[r2SCAN meta-GGA] AgAuGa2Se4 [Fmm2, #42]: relative energy vs. I-4 ordering = 31.33 meV/atom
[PBEsol+D3(BJ)] MgAg2SnTe4 [Ama2, #40] (remark: doubtful: it includes the strain energy of another functional's geometry): relative energy vs. I-4 ordering = 0.769 meV/atom